{"formula": "GdGaAl2O6", "sg": "Cm", "xc": "PBEsol+U", "remark": "another spin order may be lower", "net magnetic moment [μB/formula unit]": 7.0}
{"formula": "VRuAgZn", "sg": "F-43m", "xc": "GGA-PBEsol", "remark": "another spin order may be lower", "net magnetic moment [μB/formula unit]": 0.97}
{"formula": "KMoPO5Cl", "sg": "P4/nmm", "xc": "rMS-RPBEl", "remark": "other calculations of this phase find no net moment", "net magnetic moment [μB/formula unit]": 1.00}
{"formula": "Ba3PCl3", "sg": "Pm-3m", "xc": "r2SCAN+rVV10", "net magnetic moment [μB/formula unit]": 0.00}
{"formula": "La2AgAu", "sg": "Fm-3m", "xc": "GGA-PBE", "net magnetic moment [μB/formula unit]": 0.00}
{"formula": "cubic strontium hafnate", "xc": "r2SCANh", "net magnetic moment [μB/formula unit]": 0.00}
{"formula": "La4Te3S", "sg": "Pm-3m", "xc": "r2SCAN+rVV10", "net magnetic moment [μB/formula unit]": 0.00}
{"formula": "CoIrAl2O8", "sg": "Immm", "xc": "OFR2", "remark": "another spin order may be lower", "net magnetic moment [μB/formula unit]": 0.51}
{"formula": "Y2NiIn", "sg": "Pmc2_1", "xc": "r²SCAN", "net magnetic moment [μB/formula unit]": 0.00}
{"formula": "barium bismuth tantalate", "sg": "I4/mmm", "xc": "HSE06", "net magnetic moment [μB/formula unit]": 0.00}
{"formula": "CaGa2Ge2O8", "sg": "P2_1/c", "xc": "r²SCAN", "net magnetic moment [μB/formula unit]": 0.00}
{"formula": "TiSe2S", "sg": "P2_1/m", "xc": "r²SCAN", "net magnetic moment [μB/formula unit]": 0.00}
{"formula": "CrAl2Mo2C5", "sg": "R3m", "xc": "r²SCAN", "remark": "another spin order may be lower", "net magnetic moment [μB/formula unit]": 1.29}
{"formula": "InMnVBr6", "sg": "P312", "xc": "LDA+U", "remark": "another spin order may be lower", "net magnetic moment [μB/formula unit]": 7.00}
{"formula": "MnPt12Sn3", "sg": "P4/mmm", "xc": "r²SCAN", "remark": "the magnetic order is undecided", "net magnetic moment [μB/formula unit]": 5.16}
{"formula": "PdScTe", "sg": "F-43m", "xc": "r²SCAN", "net magnetic moment [μB/formula unit]": 0.00}
{"formula": "TlBiHf2O6", "sg": "R3", "xc": "r2SCANh", "net magnetic moment [μB/formula unit]": 0.00}
{"formula": "AgCoRhF6", "sg": "P312", "xc": "HSE06", "net magnetic moment [μB/formula unit]": 3.00}
{"formula": "TlICl2", "sg": "R-3m", "xc": "r2SCAN+rVV10", "net magnetic moment [μB/formula unit]": 0.00}
{"formula": "Ni2TaSi", "sg": "P6_3/mmc", "xc": "GGA-PBEsol", "net magnetic moment [μB/formula unit]": 0.00}
{"formula": "Ge7Sb2Se10", "sg": "Cm", "xc": "r2SCAN+rVV10", "net magnetic moment [μB/formula unit]": 0.00}
{"formula": "Ba3Fe2O8", "sg": "C2/m", "xc": "r²SCAN", "net magnetic moment [μB/formula unit]": 0.00}
{"formula": "MgRh3In3", "sg": "R-3m", "xc": "r2SCAN+rVV10", "net magnetic moment [μB/formula unit]": 0.50}
{"formula": "Ta6Fe16Ge7", "sg": "Fm-3m", "xc": "r²SCAN", "net magnetic moment [μB/formula unit]": 0.00}